Simulation summary

r²SCAN+rVV10 predicts that rhombohedral La7FeBr12 [#148] has an energy above hull of 44 meV/atom, a cohesive energy of 4.46 eV/atom and a density of 4.82 g/cm³. r2SCAN predicts that GdYV2O8 [I-4m2] has an energy above hull of 1 meV/atom, a cohesive energy of 6.62 eV/atom and a density of 4.87 g/cm³. r2SCAN gives KTl3F6 [I4/m] an energy above hull of 17 meV/atom, a cohesive energy of 3.44 eV/atom, a density of 6.65 g/cm³ and a formation energy with spin-orbit coupling of -2.148 eV/atom. r2SCAN gives tetragonal Cs2TlCd2F7 [#139] an energy above hull of 26 meV/atom, a cohesive energy of 3.54 eV/atom, a density of 5.91 g/cm³ and a formation energy with spin-orbit coupling of -2.544 eV/atom. r²SCAN+rVV10 gives monoclinic CsK2InBr4 [#10] an energy above hull of 53 meV/atom, a cohesive energy of 3.04 eV/atom and a density of 3.53 g/cm³. r2SCAN gives AuNb(PO4)2 [C2/m] an energy above hull of 30 meV/atom, a cohesive energy of 5.48 eV/atom, a density of 4.12 g/cm³ and a formation energy with spin-orbit coupling of -2.197 eV/atom. r2SCAN gives Na3Mn2SbS6 [C2/m] an energy above hull of 39 meV/atom, a cohesive energy of 3.49 eV/atom, a density of 3.41 g/cm³ and a formation energy with spin-orbit coupling of -0.992 eV/atom. r²SCAN+rVV10 predicts that monoclinic KScBr4 [#15] has an energy above hull of 43 meV/atom, a cohesive energy of 3.78 eV/atom and a density of 3.44 g/cm³.